According to r²SCAN, hexagonal BaCuGe (space group P-6m2) has a formation energy per atom of -0.42 eV atom⁻¹.

At the GGA-PBEsol level, trigonal LiLaCu₂P₂ (space group P-3m1) shows a formation energy per atom of -0.86 eV atom⁻¹.

According to r²SCAN, tetragonal Ti₅NbIr₂ (space group P-4m2) has a formation energy per atom of -0.61 eV atom⁻¹.

At the r²SCAN level, orthorhombic Sc₇Pd₂Se₂ (space group Imm2) shows a formation energy per atom of -1.02 eV atom⁻¹.

According to vdW-DF2, monoclinic RbKPdBrCl₃ (space group Pm) has a formation energy per atom of -1.59 eV atom⁻¹.

At the r²SCAN level, WMn4Ir (space group F-43m) shows a formation energy per atom of 0.05 eV atom⁻¹.

According to r²SCAN, scheelite ScVO₄ has a formation energy per atom of -3.11 eV atom⁻¹.

At the r²SCAN level, tetragonal Sc₅PtIn₄ (space group P4/mmm) shows a formation energy per atom of -0.70 eV atom⁻¹.

According to r²SCAN, tetragonal HoOs₂Si₂ (space group I4/mmm) has a formation energy per atom of -0.79 eV atom⁻¹.

According to mBEEF, monoclinic CuAl₂Se₃I (space group Cm) (remark: doubtful: it includes the strain energy of another functional's geometry) has a formation energy per atom of -0.78 eV atom⁻¹.

At the r²SCAN level, NiRhIrPd (space group P4mm) shows a formation energy per atom of 0.03 eV atom⁻¹.

At the r²SCAN level, tetragonal Mn₂FeCoNi₂ (space group P4mm) shows a formation energy per atom of -0.23 eV atom⁻¹.

At the r²SCAN level, tetragonal La₅Co₂Ge (space group I4/mcm) shows a formation energy per atom of -0.25 eV atom⁻¹.

At the r2SCAN+rVV10 level, cubic Ag₃MoSe₄ (space group P-43m) shows a formation energy per atom of -0.15 eV atom⁻¹.

At the vdW-DF-cx level, rock-salt MnO (space group Fm-3m) shows a formation energy per atom of -1.35 eV atom⁻¹. In experiments on it, the formation enthalpy is -385 kJ/mol (cubic, 298 K).

At the GGA-PBEsol level, Ni2AgSb (space group Fm-3m) shows a formation energy per atom of -0.02 eV atom⁻¹.